Computed values

According to r²SCAN+rVV10, an orthorhombic AlGaN2(010) [wurtzite (10-10)]/tetragonal AuI(001) stack has a work of separation per unit area of 0.339 J/m^2, a d_min (film–substrate) of 3.33 Å and an interface dipole (ID) of 0.537 eV.

At the r2SCAN meta-GGA level, scotlandite (PbSO3) (+2.4% shear deformation between [010] and [100]) shows a reciprocal of the direction-averaged inverse hole effective mass of 2.358 mₑ, a strain energy E_s of 0.711 meV per atom and a shear stress τ of 0.657 GPa.